triclinic ZnMnSiO5 (P-1, no. 2) by r²SCAN+U => elastic stiffness C24 19.1 GPa, elastic stiffness C25 9.8 GPa, elastic stiffness C26 -42.2 GPa, elastic stiffness C34 -8.1 GPa, elastic stiffness C35 -17.2 GPa, elastic stiffness C36 -7.4 GPa
monoclinic BaAgGa11 (C2/m, no. 12) by r²SCAN => R(450 nm) 82 %, R(550 nm) 80 %, R(633 nm) 80 %, R(650 nm) 80 %
tetragonal FeCo4Ga3 (P4/mmm, no. 123), neutral iron monovacancy (V_Fe), iron-rich environment by r²SCAN (remark: ends as Co on Fe's site beside a vacancy of Co) => energy of formation 1.7 eV
orthorhombic CdBeSe2 (Pna21, no. 33), antisite selenium on the cadmium sublattice (Se_Cd) by r²SCAN with HSE06 band edges => (-1/-2) thermodynamic transition level above the valence band edge 1.84 eV, (-1/-2) thermodynamic transition level below the conduction band edge 0.98 eV
orthorhombic Ag3Au5 (Cmmm, no. 65) by r²SCAN => absorption cross section per particle volume (C_abs/V) for a small sphere immersed in water, 400 to 700 nm 35 μm²/μm³, absorption cross section per particle volume (C_abs/V) for a small sphere immersed in water, 700 to 1350 nm 0.82 μm²/μm³
orthorhombic BeZn4Se3Te2 (Imm2, no. 44) by r²SCAN => lattice constant a 4.065 Å, lattice constant b 4.075 Å, unit-cell edge length c 28.75 Å, ρ 5.318 g/cm3, average nearest-neighbor distance 2.467 Å, d_min(Zn–first shell) 2.464 Å
orthorhombic V3PtN (Pmmm, no. 47) by r²SCAN => density of states at the Fermi level 0.49 per eV per atom
LiCu7Mo3O16(ClO4) (P1) by HSE06 => atomic volume 13 A^3/atom
rhombohedral In2Sb2Te3 (R-3m, no. 166), (10-17) surface plane by r²SCAN+rVV10 => E_vac − E_F 4.9 eV
La2Pd5Zn2 (P4/mmm) by r²SCAN => principal EFG component V_zz at the Zn site -2.99 ×10²¹ V/m², η_Q(Zn) 0.00, Zn quadrupolar coupling magnitude 8.82 MHz, highest NQR transition frequency for Zn 2.64 MHz
AgSbCl6 (P42/m) by r²SCAN+rVV10 => E_hull 0.0 meV per atom, crystal binding energy relative to isolated atoms 2.62 eV atom⁻¹, ρ 3.64 g/cm3, formation energy E_f calculated with spin–orbit coupling (SOC) -0.881 eV atom⁻¹
orthorhombic Mn2FeGa3 (Cmce, no. 64) by r²SCAN (remark: metallic, and in good metals electrons carry most of the heat) => bulk/shear modulus ratio 1.62, longitudinal elastic wave velocity (v_l) 5.21 km s⁻¹, v_t 3.03 km s⁻¹, average sound speed v_avg 3.36 km s⁻¹, θ_D 419 K, glass limit of κ_lat 1.1 W/m·K
tetragonal Fe2RhPt4Cu (P4mm, no. 99) by r²SCAN => saturation magnetic polarisation J_s 0.92 T, spin polarization at the Fermi level -32 %
YIr2(111) with a TaB2(0001) overlayer by r²SCAN+rVV10 => ideal work of separation 4.87 J/m2, smallest cross-interface atomic separation 2.25 Å, V_CPD 2.82 eV
monoclinic Ag3IrCl2F6 (C2/m, no. 12) by r²SCAN => Ag 4d partial density of states at the Fermi level per eV per Ag atom 0.044, Ir 5d partial density of states at the Fermi level per eV per Ir atom 0.40, Cl 3p partial density of states at the Fermi level per eV per Cl atom 0.036, F 2p partial density of states at the Fermi level per eV per F atom 0.039
tetragonal Ta2WSi (P42/nbc, no. 133), (110) surface plane by r²SCAN => E_vac − E_F 3.6 eV